Calculated properties

Cd3Sm (I4/mmm, no. 139) by r²SCAN → density 8.43 g/cm³, energy above competing phases 56 meV/atom, states at Fermi level 0.53 per eV per atom
SmHg2Ga2 (I4/mmm) by PBEsol → density 10.95 g/cm³, states at Fermi level 0.24 per eV per atom